TiCoPtIn (F-43m); r2SCAN; spontaneous magnetization 0.37 T; degree of spin polarisation at the Fermi energy 72 %
ordered Cd0.25Zn0.75Se (Amm2), F atom occupying a Se lattice site, site 2b at 0.5 0 0.86; r2SCAN+rVV10 with HSE06 band edges; PL band width W(300 K) for hole capture by the -1 state 0.38 eV
Nb5Pd (Cmmm), +2% biaxial strain in the (010) plane, other dimensions held; r2SCAN+D3(BJ); calculated E_gap 0.00 eV
tetragonal spinel ZnV2O4, Ta atom occupying a vanadium lattice site, 1 in 8; r2SCAN (remark: not the ground state); length of lattice vector a 5.960 Å; c-axis length 8.542 Å; average distance from the dopant site to its 6 nearest neighbors 2.003 Å; atomic volume change ΔΩ/Ω0 3.261 %
ordered Ta2.5Nb0.5C2 (C2/m), (001) surface plane; PBEsol; surface energy γ 3.22 J m⁻²
AgPSe (Pnma), free holes; HSE06 + spin-orbit coupling; (S²σ/τ)_max at T = 300 K subject to abs(S) ≥ 100 μV/K 4.2 ×10¹⁰ W/(m K² s)
Cu2Sb (C2/m); r2SCAN+rVV10; DOS at EF with SOC 0.31 per eV per atom
ordered Mg0.5Cd0.5S (P1); r2SCAN + spin-orbit coupling; spin-orbit-induced spin splitting in the valence band 10 meV; α (VB spin splitting) 0.09 eV Å; conduction-band spin splitting 0.00 meV
ZnIn2Se4 (I-4); r2SCAN+rVV10 and r2SCAN (remark: signs depend on the cell's orientation); piezoelectric coefficient d14 -6.7 pC/N; piezoelectric coefficient d15 2.3 pC/N; piezoelectric coefficient d31 1.8 pC/N; piezoelectric coefficient d36 -7.8 pC/N
Ga6BN2As5 (Cm); r2SCAN; directionally averaged hole effective mass (harmonic mean) 0.124 mₑ
TiSnSe4 (C2/m); r2SCAN+rVV10; L* value 62; colour parameter a* 6; color parameter b* 1; C* 6
TiZn2Al (P4/mmm); r2SCAN; calculated E_gap 0.00 eV
CuIr3 (Cmmm); PET-MAD-S 1.6 (machine-learned potential); average volume per atom 13.7 Å³/atom
EuNpO4(OH)·H2O (P-1); r2SCAN; Eu 5d PDOS per atom integrated over occupied states 1.0; occupied Eu 5d band center relative to the Fermi level -3.59 eV; Eu 4f PDOS per atom integrated over occupied states 6.2; occupied Eu 4f band center relative to the Fermi level -1.17 eV; Np 6d PDOS per atom integrated over occupied states 1.6; occupied Np 6d band center relative to the Fermi level -4.00 eV
OsGe2 (C2/m); r2SCAN + spin-orbit coupling (remark: The undoped crystal's own electrons and holes change the coefficient by 10 μV/K or more up to 10²⁰ per cm³ at 300 K, up to 10²⁰ at 600 K and up to 10²¹ at 900 K, and the second set's often at heavier doping and lower temperature too. Those values hang on the overlap, and on giving electrons and holes the same relaxation time. HSE06 gives these bands a gap of 0.22 eV); Seebeck coefficient along the maximum-conductivity direction at zero doping and T = 300 K 80 μV K⁻¹; Seebeck coefficient along the maximum-conductivity direction at zero doping and T = 600 K 101 μV K⁻¹; Seebeck coefficient along the maximum-conductivity direction at zero doping and T = 900 K 100 μV K⁻¹; Seebeck coefficient S of the undoped material at 300 K along the axis of second-highest conductivity -24 μV K⁻¹; Seebeck coefficient S of the undoped material at 600 K along the axis of second-highest conductivity -40 μV K⁻¹; Seebeck coefficient S of the undoped material at 900 K along the axis of second-highest conductivity -58 μV K⁻¹
La2AuZn4Al3 (P-4m2); r2SCAN; Zn 3d PDOS per atom integrated over occupied states 9.9; occupied Zn 3d band center relative to the Fermi level -7.42 eV; Al 3p PDOS per atom integrated over occupied states 2.8; occupied Al 3p band center relative to the Fermi level -2.42 eV
Ca2Mn(BO3)2 (P-1); r2SCAN+U; average spin moment per Mn atom including induced moments 5 μB
C12H8Ag2N8O6 (C2/c); r2SCAN+rVV10; conduction-band effective mass 3.80 mₑ
Fe4O5 (Cmcm); r2SCAN+U; second-order elastic constant C33 293 GPa; second-order elastic constant C44 66.4 GPa; second-order elastic constant C66 79.9 GPa
Rb4HI3 (P2/c); r2SCAN+rVV10; E above hull 43 meV atom⁻¹; cohesive energy 2.56 eV per atom; density 3.40 g/cm³; ΔEf with SOC -1.299 eV per atom
MgRh4Ge6 (I-42m); r2SCAN; E_form -0.46 eV per atom
Mo2CuAl (I4/mmm), on the lattice of V2CuAl; HSE06; density of states N(E) averaged over approximately EF ± 0.2 eV 0.363 states/eV per atom; mean Fermi speed 7.334 10⁵ m/s
PtCu2Zn (P4/mmm); r2SCAN; main component Vzz of the EFG tensor at Cu 4.15 ×10²¹ V/m²; EFG asymmetry parameter η at the Cu site 0.51; modulus of the copper nuclear quadrupole coupling e²Qq/h 22.1 MHz; highest Cu NQR frequency 11.5 MHz; main component Vzz of the EFG tensor at Zn 4.32 ×10²¹ V/m²; EFG asymmetry parameter η at the Zn site 0.00
LaPtCu2Ga2 (Cmmm); r2SCAN; nearest-neighbour Cu–Ga distance 2.49 Å; nearest-neighbour Pt–Ga distance 2.62 Å; nearest-neighbour La–Ga distance 3.16 Å